Simulation summary

Compound & Space group & Method & N(E$_F$) including spin-orbit coupling [per eV per atom] & SOC-corrected cohesive energy [eV/atom] \\
\hline
HfTaFe$_2$ & P4/mmm & r²SCAN & 0.60 & 5.79 \\